DFT results

r2SCAN run on LaCu2Al5 (space group Immm) finished: reflectance (450 nm) = 62 %, reflectance (550 nm) = 63 %, reflectance (633 nm) = 61 %, reflectance (650 nm) = 60 %
r2SCAN run on Ga₂AlSn (space group R3̄m) finished: reflectance (450 nm) = 85 %, reflectance (550 nm) = 85 %, reflectance (633 nm) = 85 %, reflectance (650 nm) = 86 %
r2SCAN run on CaPt₄Ga₂Al (space group R3̄m) finished: reflectance (450 nm) = 54 %, reflectance (550 nm) = 64 %, reflectance (633 nm) = 65 %, reflectance (650 nm) = 65 %
r2SCAN run on CaYRhGe₂ (space group C2/m) finished: reflectance (450 nm) = 42 %, reflectance (550 nm) = 46 %, reflectance (633 nm) = 48 %, reflectance (650 nm) = 47 %
r2SCAN run on CaFeSi₃ (space group I4mm) finished: reflectance (450 nm) = 47 %, reflectance (550 nm) = 51 %, reflectance (633 nm) = 56 %, reflectance (650 nm) = 56 %
r2SCAN run on ScAuZn₃ (space group Imm2) finished: reflectance (450 nm) = 57 %, reflectance (550 nm) = 53 %, reflectance (633 nm) = 57 %, reflectance (650 nm) = 57 %
r2SCAN run on V₃GaC₂ (space group P6₃/mmc) finished: reflectance (450 nm) = 48 %, reflectance (550 nm) = 48 %, reflectance (633 nm) = 49 %, reflectance (650 nm) = 52 %
r2SCAN run on Nb₅Pt₄Au (space group P4/mmm) finished: reflectance (450 nm) = 55 %, reflectance (550 nm) = 61 %, reflectance (633 nm) = 64 %, reflectance (650 nm) = 64 %
r2SCAN run on Sc₇Sn₃C₂ (space group Cmmm) finished: reflectance (450 nm) = 45 %, reflectance (550 nm) = 47 %, reflectance (633 nm) = 47 %, reflectance (650 nm) = 48 %
r2SCAN run on NbCr4Al (space group F-43m) finished: reflectance (450 nm) = 60 %, reflectance (550 nm) = 63 %, reflectance (633 nm) = 65 %, reflectance (650 nm) = 66 %
r2SCAN run on Mg₆CuAu₅ (space group Cmmm) finished: reflectance (450 nm) = 86 %, reflectance (550 nm) = 87 %, reflectance (633 nm) = 86 %, reflectance (650 nm) = 85 %
r2SCAN run on Ca₂SnGe₂ (space group P4/mbm) finished: reflectance (450 nm) = 52 %, reflectance (550 nm) = 58 %, reflectance (633 nm) = 51 %, reflectance (650 nm) = 51 %